Calculated properties

- C2H6Hg2O6S2 [C2/c]: MS0 harmonic average of the effective mass of holes over crystal directions 1.927 m_e
- As1 Cd1 Se1 Y1 [R3m]: DFT-LDA harmonic average of the effective mass of holes over crystal directions 1.341 m_e
- Au1 Lu1 O2 [P63/mmc]: HSE06 hybrid DFT (remark: doubtful) harmonic average of the effective mass of holes over crystal directions 0.681 m_e
- CaPdO3 [P63mc]: r²SCAN+rVV10 harmonic average of the effective mass of holes over crystal directions 2.043 m_e
- C12H4N2Te2 [P-1]: r²SCAN+D3(BJ) (remark: doubtful) harmonic average of the effective mass of holes over crystal directions 3.029 m_e
- In1 O1 [Immm]: DFT-LDA harmonic average of the effective mass of holes over crystal directions 0.172 m_e
- Cs1 Li1 O4 S1 [F-43m]: r2SCAN meta-GGA (remark: doubtful) harmonic average of the effective mass of holes over crystal directions 2.885 m_e
- Al1 Ga3 H4 Na4 P4 [Cm]: r2SCAN meta-GGA harmonic average of the effective mass of holes over crystal directions 0.365 m_e, enthalpy of mixing ΔH_mix from the P63mc end members NaAlPH and NaGaPH 0.858 meV atom⁻¹
- C2H10BN [P21/c], pressurized to 1.5 GPa: DFT-LDA (remark: doubtful) harmonic average of the effective mass of holes over crystal directions 2.689 m_e
- O6 Sr2 Ti1 Zr1 [Pm]: r²SCAN+D3(BJ)-ATM harmonic average of the effective mass of holes over crystal directions 2.970 m_e, Γ-point frequency of the computational cell's topmost phonon branch 838.6 1/cm, enthalpy of mixing ΔH_mix from the P21/m end members SrTiO3 and SrZrO3 8.731 meV atom⁻¹
- Rb3 Se4 Ta1 [I-43m]: optB86b-vdW harmonic average of the effective mass of holes over crystal directions 1.268 m_e
- GaB4P4Sb [I-4]: r2SCAN meta-GGA harmonic average of the effective mass of holes over crystal directions 0.337 m_e, Hill-averaged shear modulus G_H 119.8 GPa, E_VRH 277.3 GPa, C11 275.2 GPa, C12 53.67 GPa
- Be1 Cs4 P2 [R-3m]: DFT (PBEsol) harmonic average of the effective mass of holes over crystal directions 1.069 m_e, Hill-averaged shear modulus G_H 7.33 GPa, E_VRH 18.99 GPa, C11 26.92 GPa, C12 12.67 GPa
- Cd1 Se2 Te3 Zn4 [R3m]: r2SCAN meta-GGA harmonic average of the effective mass of holes over crystal directions 0.302 m_e
- Al2 Se5 [C2/m]: r2SCAN meta-GGA harmonic average of the effective mass of holes over crystal directions 0.849 m_e
- Ga4 S2 Se1 Te1 [R3m]: r²SCAN+D3(BJ) harmonic average of the effective mass of holes over crystal directions 0.271 m_e